formula	symmetry	case	experimental value	method	remark	result
trigonal Sn2TiS2Se4	P-3m1	-	-	r²SCAN+D3(BJ)	-	mass density 5.127 g/cm³; ⟨dNN⟩ 2.615 angstrom; unit-cell edge length a 3.701 angstrom; c-axis length 18.17 angstrom; mean bond length between the Sn site and its 6 nearest neighbours 2.677 angstrom
monoclinic Sn2SeS3	Pm	hole carriers	-	r²SCAN+SOC	The undoped crystal's own electrons and holes change the coefficient by 10 μV/K or more up to 10¹⁸ per cm³ at 900 K, and the second set's often at heavier doping and lower temperature too. Those values hang on the gap, and on giving electrons and holes the same relaxation time. r2SCAN usually makes a gap too narrow. HSE06 gives these bands a gap of 1.75 eV	absolute Seebeck coefficient S(T = 600 K) at doping level N = 1e+18 cm⁻³ 670 uV/K; absolute Seebeck coefficient S(T = 600 K) at doping level N = 1e+19 cm⁻³ 472 uV/K; absolute Seebeck coefficient S(T = 600 K) at doping level N = 1e+20 cm⁻³ 280 uV/K; absolute Seebeck coefficient S(T = 600 K) at doping level N = 1e+21 cm⁻³ 128 uV/K
PmSm4N5	I4	-	-	r2SCAN meta-GGA	4f levels left out	mass density 8.36 g/cm³
monoclinic bismuth vanadate (BiVO4)	C2	-	BiVO4 (C2/c): bulk modulus = 150 GPa	r2SCAN meta-GGA	-	bulk elastic modulus 23 GPa